Compound & Space group & Case & Theory & Remark & Result & measured \\
\hline
intermetallic MnPd₄Zn₃ & #47 & - & DFT-r2SCAN & - & C44 74.3 GPa; C55 83.3 GPa; C66 83.3 GPa & - \\
Ga1 I1 Se1 & #12 & - & r²SCAN+D3(BJ) & - & mean atomic volume 31.9 Å³ per atom & - \\
palladinite (PdO) & - & - & DFT-r2SCAN & - & rigidity modulus 36.2 GPa; Young's modulus E 102 GPa; Poisson's ratio ν 0.41; volumetric mass density 8.13 g/cc; bulk modulus B 172 GPa; universal anisotropy index (5G_V/GR + KV/KR − 6) 2.2 & density 8.22 g/cm³ (tetragonal) \\
K₂PmPuTe₄ (potassium promethium plutonium telluride) & #10 & - & DFT-HSE06 & 4f levels left out & calculated band gap Eg 1.84 eV & - \\
intermetallic ScZrIrZn & #216 & - & DFT-r2SCAN & - & imaginary part of the interband dielectric function at 0.5 eV 52; imaginary part of the interband dielectric function at 0.75 eV 44; imaginary part of the interband dielectric function at 1 eV 33; imaginary part of the interband dielectric function at 1.25 eV 34; imaginary part of the interband dielectric function at 1.5 eV 27; imaginary part of the interband dielectric function at 2 eV 11 & - \\
Sr₄CdS₅ (strontium cadmium sulfide) & #139 & - & DFT-PBEsol & - & ΘD (elastic) 319.8 K & - \\
intermetallic SrLa₃Zn₄ & #123 & - & DFT-r2SCAN & - & compression modulus 44 GPa & - \\
Zr₅Sn₃Si (zirconium tin silicide) & #193 & - & DFT-r2SCAN & - & rms atomic displacement of zirconium per Cartesian direction at 298 K 0.071 Å; rms atomic displacement of tin per Cartesian direction at 298 K 0.072 Å; rms atomic displacement of silicon per Cartesian direction at 298 K 0.080 Å & - \\
amorphous Se-As-Ge-P (18 at.% As, 16 at.% Ge and 7 at.% P, balance Se) & - & - & r²SCAN+rVV10 & a learned potential made the glass & average Born effective charge of As 1.34 e; average Born effective charge of Ge 2.45 e; average Born effective charge of P 0.74 e; average Born effective charge of Se -1.16 e & - \\
As2 Cd1 Co1 Mg1 O8 & #1 & +1.6% biaxial strain in the (001) plane & DFT-PBEsol & doubtful & hole effective mass (harmonic mean over directions) 5.628 m₀ & - \\
Al2 Sb1 Se4 & #126 & - & r²SCAN+rVV10 & - & energy above hull (E_hull) 0.0 meV/atom; energy of cohesion 3.81 eV per atom; volumetric mass density 4.42 g/cc; formation energy E_f calculated with spin–orbit coupling (SOC) -0.789 eV per atom & - \\
intermetallic ScZrIn & #194 & - & DFT-r2SCAN & - & compression modulus 84 GPa & - \\
C9H5CrNO4 & P21/c & O vacancy, site 4e at 0.45 0.62 0.05 & r²SCAN+rVV10 with HSE06 band edges & - & unpaired electron number in the q = +1 state 1; unpaired electron number in the q = 0 state 0.00; unpaired electron number in the q = -1 state 1 & - \\
half-Heusler NbIrSn & - & - & DFT-r2SCAN & - & highest linear electro-optical (Pockels) coefficient 2.79 pm/V; maximum electro-optic figure of merit n³r 243 pm/V; largest n³r divided by the dielectric constant along the field 8.15 pm/V; refractive index 4.431 & - \\
FePdSb (iron palladium antimonide) & #129 & - & HSE12s & - & net magnetic moment μ 1.11 Bohr magnetons per atom & - \\
Ge3Pb2C3 & Fmm2 & - & MACE-MPA-0 (machine-learned potential) & - & lowest zone-centre optic mode frequency (negative when imaginary) 62.44 cm^-1 & - \\
CaSc₂TiO₆ (calcium scandium titanium oxide) & #146 & missing oxygen atom, site 9b at 0.08 0.71 0.28 & DD-RSH-CAM & further charges may be stable & E(+1/+2) - E_VBM 4.31 eV; E_CBM - E(+1/+2) 2.34 eV; E(0/+1) - E_VBM 4.97 eV; E_CBM - E(0/+1) 1.67 eV & - \\
intermetallic Ta₅Nb₂ & #139 & - & DFT-r2SCAN & - & ΔHf 0.00 eV per atom & - \\
PtTeSe/HfSeS van der Waals heterostructure & - & - & r²SCAN+rVV10 & - & binding energy per unit area 14.33 meV/Å²; vertical distance between the layers 3.328 Å; interfacial dipole step ΔV 0.022 eV & - \\
intermetallic MoNiCu(11-20) & #187 & 10.2 Å film & DFT-r2SCAN & - & ⟨dNN⟩ 2.423 Å; vertical distance between the film's topmost and bottommost nuclei 8.495 Å; min. internuclear distance 2.339 Å & - \\
Sr₃SnTe₄ (strontium tin telluride) & #166 & - & r²SCAN+rVV10 & - & rigidity modulus 24 GPa; Young's modulus E 59 GPa & - \\
Rb₃TlO₃ (rubidium thallium oxide) & #12 & - & DFT-r2SCAN & - & Vzz at the Tl nucleus 32.4 ×10²¹ V/m²; quadrupole asymmetry parameter for thallium 0.28 & - \\
hexagonal Na3Bi & P63/mmc & - & r²SCAN + SOC & The undoped crystal's own electrons and holes change the coefficient by 10 μV/K or more up to 10¹⁹ per cm³ at 300 K, up to 10²⁰ at 600 K and up to 10²⁰ at 900 K, and the second set's often at heavier doping and lower temperature too. Those values, of which some even have their sign reversed, hang on the gap, and on giving electrons and holes the same relaxation time. r2SCAN can close a real gap & undoped a-axis Seebeck coefficient at 300 K -31 μV/K; undoped a-axis Seebeck coefficient at 600 K -36 μV/K; undoped a-axis Seebeck coefficient at 900 K -39 μV/K; thermoelectric power of the undoped crystal parallel to the c axis at 600 K -102 μV/K; thermoelectric power of the undoped crystal parallel to the c axis at 900 K -103 μV/K & - \\
Ca2SnTe3 & Immm & holes & HSE06 + SOC & - & S at carrier concentration 1e+18 cm⁻³ and T = 600 K 668 μV/K; S at carrier concentration 1e+19 cm⁻³ and T = 600 K 470 μV/K; S at carrier concentration 1e+20 cm⁻³ and T = 600 K 273 μV/K; S at carrier concentration 1e+21 cm⁻³ and T = 600 K 69 μV/K & - \\